Simulation summary

Q: What does r²SCAN give for BaCa4Cu2N4 in P4/ncc (at 300 K)?
A: The median free path (heat carriers) is 27 nm, the median speed (heat carriers) is 2.4 km/s and the median lifetime (heat carriers) is 13 ps.

Q: What does r²SCAN give for tantalum borate (TaBO4) in I41/amd, no. 141 (at 600 K)?
A: The median free path (heat carriers) is 65 nm, the median speed (heat carriers) is 4.1 km/s and the median lifetime (heat carriers) is 16 ps.

Task: estimate the r²SCAN result for PtSnS in Pca21, no. 29 (at 600 K).
Answer: median free path (heat carriers) 53 nm, median speed (heat carriers) 2.3 km/s and median lifetime (heat carriers) 19 ps

Q: What does r2SCAN+rVV10 give for rock-salt CaSe in Fm-3m (at 300 K)?
A: The median free path (heat carriers) is 38 nm, the median speed (heat carriers) is 2.7 km/s and the median lifetime (heat carriers) is 14 ps.

Q: What does r2SCAN+U give for ZnNiScO4 in C2/c, no. 15 (at 600 K)?
A: The median free path (heat carriers) is 48 nm, the median speed (heat carriers) is 3.6 km/s and the median lifetime (heat carriers) is 12 ps.

Q: What does r²SCAN give for KNaNdNbO5 in P4/nmm, no. 129 (at 300 K)?
A: The median free path (heat carriers) is 30 nm, the median speed (heat carriers) is 2.6 km/s and the median lifetime (heat carriers) is 8.6 ps.

Task: estimate the r2SCAN+rVV10 result for ordered Sr0.75Ca0.25S in P4/mmm, no. 123 (at 300 K).
Answer: median free path (heat carriers) 42 nm, median speed (heat carriers) 2.7 km/s and median lifetime (heat carriers) 15 ps

Task: estimate the r2SCAN+rVV10 result for downeyite (selenium dioxide) (at 300 K).
Answer: median free path (heat carriers) 6.1 nm, median speed (heat carriers) 2.4 km/s and median lifetime (heat carriers) 3.2 ps

Task: estimate the r²SCAN result for Heusler Co2FeGa (at 300 K).
Answer: median free path (heat carriers) 29 nm, median speed (heat carriers) 2.6 km/s and median lifetime (heat carriers) 11 ps

Q: What does r²SCAN give for Na2Ba2B10O17(OH)2 in C2, no. 5 (at 600 K)?
A: The median free path (heat carriers) is 7.2 nm, the median speed (heat carriers) is 3.1 km/s and the median lifetime (heat carriers) is 2.2 ps.

Q: What does r²SCAN give for Ba3HfSn2O9 in P-3m1 (at 300 K)?
A: The median free path (heat carriers) is 39 nm, the median speed (heat carriers) is 3.0 km/s and the median lifetime (heat carriers) is 11 ps.

Q: What does r²SCAN give for MgB2C2 in Pnnm, no. 58 (at 600 K)?
A: The median free path (heat carriers) is 8.1 nm, the median speed (heat carriers) is 7.8 km/s and the median lifetime (heat carriers) is 1.0 ps.

Task: estimate the r2SCAN+U result for NbV2O6 in P1 (at 600 K).
Answer: median free path (heat carriers) 16 nm, median speed (heat carriers) 3.7 km/s and median lifetime (heat carriers) 3.9 ps

Task: estimate the r2SCAN+rVV10 result for CaSb4Te7 in P-3m1 (at 300 K).
Answer: median free path (heat carriers) 11 nm, median speed (heat carriers) 1.3 km/s and median lifetime (heat carriers) 9.4 ps

Task: estimate the r2SCAN+rVV10 result for Sc2CF2 in P-3m1, no. 164 (at 300 K).
Answer: median free path (heat carriers) 14 nm, median speed (heat carriers) 4.6 km/s and median lifetime (heat carriers) 2.7 ps

Q: What does r²SCAN give for palladium pyrophosphate (Pd2P2O7) in C2/c, no. 15 (at 600 K)?
A: The median free path (heat carriers) is 22 nm, the median speed (heat carriers) is 3.0 km/s and the median lifetime (heat carriers) is 6.4 ps.

Task: estimate the r²SCAN result for Fe6Ga5 in C2/m (at 600 K).
Answer: median free path (heat carriers) 8.9 nm, median speed (heat carriers) 2.6 km/s and median lifetime (heat carriers) 3.0 ps

Q: What does r²SCAN give for WGe2 in I4/mmm (at 300 K)?
A: The median free path (heat carriers) is 30 nm, the median speed (heat carriers) is 2.3 km/s and the median lifetime (heat carriers) is 12 ps.

Task: estimate the r²SCAN result for LiLuW2O8 in P2/c, no. 13 (at 300 K).
Answer: median free path (heat carriers) 10 nm, median speed (heat carriers) 2.0 km/s and median lifetime (heat carriers) 5.3 ps

Task: estimate the r2SCAN+U result for Mn4SiO7 in P63 (at 300 K).
Answer: median free path (heat carriers) 23 nm, median speed (heat carriers) 3.3 km/s and median lifetime (heat carriers) 5.5 ps

Task: estimate the r²SCAN result for MgCrN2 in P63/mmc, no. 194 (at 300 K).
Answer: median free path (heat carriers) 62 nm, median speed (heat carriers) 5.5 km/s and median lifetime (heat carriers) 11 ps

Q: What does r²SCAN give for TbScO3 in Pnma (at 300 K)?
A: The median free path (heat carriers) is 52 nm, the median speed (heat carriers) is 3.2 km/s and the median lifetime (heat carriers) is 13 ps.

Q: What does r2SCAN+rVV10 give for ordered CrSe1.5S0.5 in P3m1, no. 156 (at 300 K)?
A: The median free path (heat carriers) is 110 nm, the median speed (heat carriers) is 2.8 km/s and the median lifetime (heat carriers) is 30 ps.

Q: What does r²SCAN give for silver indium tungstate (AgInW2O8) in C2/c, no. 15 (at 300 K)?
A: The median free path (heat carriers) is 27 nm, the median speed (heat carriers) is 2.3 km/s and the median lifetime (heat carriers) is 10 ps.